Calculated properties

Crystal, Space group, System, experimental value, Functional, Remark, Result
CaGa5, I4/mmm, -, -, DFT-r2SCAN, -, Ca 3d contribution to N(EF) in states per eV per Ca atom 0.28; Ga 4s contribution to N(EF) in states per eV per Ga atom 0.049; Ga 4p contribution to N(EF) in states per eV per Ga atom 0.19
Pd4PtSn3Sr2, P-4m2, -, -, DFT-r2SCAN, -, average atomic basin volume of strontium from Bader analysis 19.0 Å³; average atomic basin volume of palladium from Bader analysis 22.7 Å³; average atomic basin volume of platinum from Bader analysis 24.7 Å³; average atomic basin volume of tin from Bader analysis 23.0 Å³
calcium fluoride (CaF2), Fm-3m, r²SCAN-relaxed geometry, cohesive energy = 1548 kJ/mol, AFQMC, -, energy required to separate the solid into free neutral atoms 5.45 eV/atom
Si4W3, I4/mmm, -, -, DFT-r2SCAN, -, average imaginary part of the interband relative permittivity (800–2500 nm) 21
film of AuSn4(001) (Ccce) on CaPtO3(011) (Cmcm), -, -, -, r2SCAN+rVV10, this method failed a lab check: work of separation, work of separation 1.83 J/m2
BaAgScTe3, Cmcm, -, -, r2SCAN+rVV10, -, C44 15.0 GPa; C55 24.1 GPa; C66 32.4 GPa
ErNaS2, R-3m, Zr_Er, -, DD-RSH-CAM, further charges may be stable; 4f levels left out, charge-state transition level (+1/0) referenced to the VBM 3.08 eV; charge-state transition level (+1/0) under the CBM 0.85 eV; charge-state transition level (0/-1) referenced to the VBM 3.73 eV; charge-state transition level (0/-1) under the CBM 0.20 eV
EuAu, Pnma, -, -, r2SCAN+U, -, average on-site plus induced spin moment μs per Eu 7.29 μ_B
spherocobaltite (cobalt carbonate), -, for T = 300 K, -, r2SCAN+U, -, phonon thermal conductivity along the a axis 10 W/m-K; κ_lat (b axis) 10 W/m-K; κL along c 11 W/m-K
CrInO3, R3c, -, -, r2SCAN+U, -, net spin moment 0.60 μ_B/atom
Cu5Pb, R32, -, -, DFT-PBEsol, -, bulk modulus 126 GPa
AgBS2, I-42d, holes, -, r2SCAN with spin–orbit coupling, -, Seebeck coefficient at 900 K and a carrier concentration of 1e+18 cm⁻³ 820 μV/K; Seebeck coefficient at 900 K and a carrier concentration of 1e+19 cm⁻³ 622 μV/K; Seebeck coefficient at 900 K and a carrier concentration of 1e+20 cm⁻³ 424 μV/K; Seebeck coefficient at 900 K and a carrier concentration of 1e+21 cm⁻³ 232 μV/K
Cl6CuRa2, P2_1/c, -, -, r2SCAN+U+rVV10, -, "unsigned on-site spin magnetic moment (Cu, w/ SOC) 0.60 μ_B; total spin moment M_spin with spin–orbit coupling (SOC) 1.00 μB per formula unit"
IrTa, Cmcm, -, -, DFT-r2SCAN, -, resistivity ρ at 300 K 32.7 μΩ·cm
CaF9K3Ni2, P-3m1, -, -, r2SCAN+U, -, me* 22.00 m₀
aluminum nitride (AlN), -, nearest-neighbor Si_Al–Hf_Al pair, -, DFT-r2SCAN, -, "ΔE relative to the closest pair (lowest found, q = +2, d = 4.37 Å) -0.12 eV"
Li2YO6I, R-3, at 12 GPa, -, DFT-r2SCAN, without LO-TO splitting, maximum zone-center phonon frequency (no LO-TO splitting) 816 1/cm
Al3Sc(111) on SrF2(111), -, -, -, r2SCAN+rVV10 with HSE06 band edges, -, n-type Schottky barrier 2.35 eV
monoclinic strontium zinc tungstate, -, Zn_W, -, r2SCAN with HSE06 band edges, "further charges may be stable; The perfect crystal gains by a distortion that a defect or a carrier set off in another calculation, so it is probably unstable at 0 K, and these numbers are for the undistorted form", "dFC (hole capture, initial charge state -3) 0.55 eV; mean phonon energy ħω for hole capture at q = -3 50 meV; S (Huang–Rhys, lower bound) for h⁺ capture at q = -3 11.1"
AgF3Ge, P3, -, -, DFT-r2SCAN, -, net spin moment 0.00 μ_B/atom
ordered CdTe0.75Se0.25, P-43m, "N_Te, in the growth limit that most favours this defect", -, r2SCAN+rVV10 with HSE06 band edges, -, defect formation energy at the valence band maximum (q = 0) 3.49 eV; defect formation energy at the valence band maximum (q = -1) 3.57 eV
HfMgO6W, P4_2nm, for T = 300 K, -, DFT-r2SCAN, -, median free path of the heat carriers 35 nm; median group velocity of heat-carrying phonons 2.9 km s⁻¹; median lifetime of heat-carrying phonons 8.3 ps
Ba5Fe5O16RbW, P6_3mc, -, -, DFT-r2SCAN, -, density ρ 5.94 g/cm3; cohesive energy per atom 5.51 eV/atom
Cd3Fe7GaMnS16, C2, -, -, DFT-r2SCAN, -, E_form -0.63 eV/atom
lutetium tritelluride (LuTe3), Cmcm, conduction electrons, -, r2SCAN with spin–orbit coupling, "The undoped crystal's own electrons and holes change the coefficient by 10 μV/K or more up to 10²¹ per cm³ at 300 K, up to 10²¹ at 600 K and up to 10²¹ at 900 K, and the second set's often at heavier doping and lower temperature too. Those values hang on the overlap, and on giving electrons and holes the same relaxation time. r2SCAN can close a real gap", maximum S²σ/τ at 600 K 3.4 ×10¹⁰ W/(m K² s); maximum S²σ/τ at 900 K 7.2 ×10¹⁰ W/(m K² s)
rhombohedral perovskite cesium germanium bromide, -, -, -, HSE06 with spin–orbit coupling, -, "σ/τ (undoped, 900 K) 0.00030 ×10¹⁸ per Ω m s"
K4WO5, P-1, -, -, DFT-r2SCAN, -, energy above the ground-state hull 0.0 meV/atom; cohesive energy per atom 4.68 eV/atom; density ρ 3.92 g/cm3; SOC-corrected formation energy -2.122 eV/atom
Pt7Cu, Fm-3m, -, -, DFT-r2SCAN, -, resistivity ρ at 300 K 10.0 μΩ·cm
hexagonal Fe3Ge, -, "(10-10) surface plane, outermost layer FeGe, subsurface 2 Fe", -, DFT-r2SCAN, -, m_loc of the uppermost Fe sites 2.86 μ_B
AlN3Sc2, C2/m, -, -, DFT-r2SCAN, -, harmonic mean of the directional hole effective masses 0.429 m₀
barium zinc fluoride (BaZnF4), Pnma, -, -, DFT-r2SCAN, -, rate of change of the band gap with pressure 25.7 meV/GPa; calculated band-gap deformation potential dE_g/d ln V -1.41 eV; calculated aV (lowest direct gap) -1.11 eV; bulk modulus 54.8 GPa
Cu(111) on Al-terminated V2AlC(0001), -, -, -, r2SCAN+rVV10, -, "work of separation 3.46 J/m2; min(W_sep, 2γ_metal) 3.46 J/m2; contact angle 30 degrees; equilibrium interfacial distance d0 2.15 angstrom"